With r2SCAN, we obtain for orthorhombic Y2GaSnGe (Pmmn, no. 59) an elastic stiffness C11 of 128 GPa, an elastic stiffness C12 of 56.8 GPa, an elastic stiffness C13 of 47.0 GPa, an elastic stiffness C22 of 155 GPa, an elastic stiffness C23 of 36.5 GPa and an elastic stiffness C33 of 108 GPa.

Calculations on monoclinic BaAl2As2 (P21/c, no. 14) with r2SCAN+rVV10 yield a volume per atom of 25.8 A^3/atom.

Calculations on orthorhombic TiNbMn (Imma, no. 74) with r2SCAN yield a volume-normalized absorption cross section of a small nanosphere in water (400–700 nm) of 11 μm²/μm³ and a volume-normalized absorption cross section of a small nanosphere in water (700–1350 nm) of 3.2 μm²/μm³.

With r2SCAN, we obtain for Ti4GeN3 (P63/mmc) a one-dimensional r.m.s. amplitude of vibration of titanium atoms at 298 K of 0.057 Å, a one-dimensional r.m.s. amplitude of vibration of germanium atoms at 298 K of 0.081 Å and a one-dimensional r.m.s. amplitude of vibration of nitrogen atoms at 298 K of 0.059 Å.